Simulation summary

| crystal | space group | case | method | remark | result |
|---|---|---|---|---|---|
| tetragonal ScZr4NbSi4 | #83 | - | HISS+SOC | - | calculated band gap Eg 0.0 eV |
| trigonal TiNbNi2Zn2 | #164 | -2% uniaxial strain along [1-100] | DFT (r2SCAN) | - | cell volume per atom 13 Å^3/atom |
| (111)-oriented orthorhombic SnO surface | #64 | SnO-terminated, with O beneath | r²SCAN+rVV10 | - | tensile surface stress τ averaged over in-plane directions -0.1 N/m |
| tetragonal PdAu2Zn | #123 | - | DFT (r2SCAN) | - | Pd 4d PDOS per atom integrated over occupied states 9.5; centroid of the occupied Pd 4d PDOS (EF = 0) -2.77 eV; Au 5d PDOS per atom integrated over occupied states 9.7; centroid of the occupied Au 5d PDOS (EF = 0) -4.75 eV; Zn 3d PDOS per atom integrated over occupied states 10; centroid of the occupied Zn 3d PDOS (EF = 0) -7.57 eV |
| chalcopyrite CuAlSe2 | - | Al-on-Se antisite defect (Al_Se) | r²SCAN with HSE06 band edges | - | zero-phonon line (ZPL) for electron capture at q = +1 1.19 eV; Franck-Condon shift dFC for capture of an electron by a center of charge +1 0.19 eV; mean phonon energy ħω for electron capture at q = +1 28 meV; lower bound on the Huang–Rhys factor S for electron capture in charge state +1 6.9; classical electron capture barrier for charge state +1 1.31 eV; peak emission energy Eem for electron capture at charge +1 (if radiative) 1.00 eV |
| chalcopyrite CdGeP2 | #122 | - | full matrix elements in PBEsol, on HSE06's bands | - | mobility of holes computed using the full matrix elements 560 cm²/Vs |
| (31-3)-oriented monoclinic Mg3ZnO4 surface | #8 | - | DFT (r2SCAN) | - | surface energy γ 1.4 J m-2 |
| Ni60Nb31Mo9 amorphous alloy | - | - | DFT (r2SCAN) | a learned potential made the glass | specific mass 9.04 g/cm3 |
| YGe3 | Cmcm | - | DFT (r2SCAN) | - | L* value 84; CIELAB a* 0.00; color parameter b* 6; chroma (C*ab) 6 |
| hexagonal PdW4S8 | #186 | elements: metals | DFT (r2SCAN) | - | minimum site-exchange energy of two unlike atoms 6.11 eV |
| orthorhombic SrMgAgGa2 | #44 | - | DFT (r2SCAN) | - | modulus of rigidity 28.7 GPa; Young modulus 72.9 GPa; ν 0.27; volumetric mass density 5.31 g/cm3; K 53.4 GPa; universal anisotropy index A^U 0.24 |
| triclinic BaBiVO5 | #2 | holes | r²SCAN + SOC | - | 300 K Seebeck coefficient when doped to 1e+18 carriers per cubic centimeter 631 μV K⁻¹; 300 K Seebeck coefficient when doped to 1e+19 carriers per cubic centimeter 433 μV K⁻¹; 300 K Seebeck coefficient when doped to 1e+20 carriers per cubic centimeter 241 μV K⁻¹; 300 K Seebeck coefficient when doped to 1e+21 carriers per cubic centimeter 88 μV K⁻¹ |
| orthorhombic W2NiB2 | #71 | - | DFT (r2SCAN) | - | ΔEf -0.5 eV/atom |
| Sr2CmSbO6 | P21/c | - | DFT (r2SCAN) | - | splitting between the top valence band and the next same-spin band 0.12 eV |
| majindeite (Mg2Mo3O8) | - | Nb incorporated on the Mo sublattice (Nb_Mo) | r²SCAN with HSE06 band edges | - | E(0/+) - E_VBM 0.75 eV; E_CBM - E(0/+) 1.16 eV; E(-/0) - E_VBM 1.40 eV; E_CBM - E(-/0) 0.50 eV |
| HfS2/PtSeS bilayer | - | - | HSE06 with r²SCAN's spin-orbit shift | - | calculated energy gap of PtSeS 2.11 eV; calculated energy gap of HfS2 2.01 eV |